According to the Wannier-Mott model (on r2SCAN's masses and permittivity), ZnNa₂Ge₅ (space group I-42d, no. 122) has an exciton Bohr radius (Wannier-Mott model) of 50.2 angstrom and an Eb (Wannier-Mott) of 0.008 eV.
At the the Wannier-Mott model (on r2SCAN's masses and permittivity) level, wurtzite-stannite Cu2CdGeS4 (space group Pmn21) shows an exciton Bohr radius (Wannier-Mott model) of 36.3 angstrom and an Eb (Wannier-Mott) of 0.025 eV.